Simulation summary

Bi3InSe6 in R3m / r2SCAN+rVV10 / phonon entropy Sph(50 K) 81 J/(mol K) / phonon entropy Sph(100 K) 196 J/(mol K) / phonon entropy Sph(200 K) 349 J/(mol K) / phonon entropy Sph(298 K) 445 J/(mol K) / phonon entropy Sph(600 K) 617 J/(mol K) / phonon entropy Sph(1000 K) 744 J/(mol K)